We ran isotropic Eliashberg theory in r²SCAN on LaIn3 (Pm-3m) and found that its superconducting critical temperature Tc (isotropic Migdal–Eliashberg, r2SCAN) is 1.4 K. When it is measured, the superconducting temperature is 0.71 K (L1_2). When AlOTi3 (#63) is calculated with isotropic Eliashberg theory in r²SCAN, the superconducting critical temperature Tc (isotropic Migdal–Eliashberg, r2SCAN) is 0.4 K.